{"formula": "ZrMnO4", "sg": "P2/c, monoclinic", "xc": "r²SCAN+U", "net magnetization [μB per atom]": 0.00}
{"formula": "cohenite (triiron carbide)", "xc": "PBE+D3", "net magnetization [μB per atom]": 1.32, "lab value": "saturation moment per atom 1.2 μB (cementite, 291 K, average per Fe atom at 18 C)"}